DFT results

According to r2SCAN+U, AcFeTh₂O₆ [R-3m, No. 166] has a volumetric mass density of 8.43 g/cm^3 and a signed distance to the hull of all other phases (positive above) of 145 meV/atom.
At the r2SCAN+rVV10 level, CdSbSe [R-3m, No. 166] shows a theoretical smallest direct gap of 0.18 eV.